Calculated properties

orthorhombic TiV₂Ga [Ama2] was studied in r2SCAN, where its main component V_zz of the EFG tensor at Ti equals 2.81 ×10²¹ V/m², its titanium electric field gradient (EFG) asymmetry parameter equals 0.33, its magnitude of C_Q(Ti) equals 16.8 MHz, its highest ν_NQR(Ti) equals 3.56 MHz, its main component V_zz of the EFG tensor at Ga equals 0.72 ×10²¹ V/m² and its gallium electric field gradient (EFG) asymmetry parameter equals 0.25.
Within r2SCAN, orthorhombic TiRhZn₂ [Pmmn] is found to have an unscreened plasma energy of the conduction electrons of 3.77 eV, a smallest principal Drude plasma energy ħω_p of 3.21 eV, an energy of the lowest-lying plasmon of 14.45 eV, a Q_LSP (−ε′/ε″) at 633 nm of 0.02, a solar absorptance α_s (opaque) of 44 % and a daylight transmission at 10 nm thickness of 22 %.
Within rSCAN, monoclinic HfTiWAl₂Ga [P2/m] ((2,2) superlattice) is found to have an electronic density of states near the Fermi level (within about 0.4 eV) of 0.596 states/eV per atom.
wurtzite-stannite Ag₂HgGeS₄ was studied in WC, where its theoretical energy band gap equals 0.34 eV.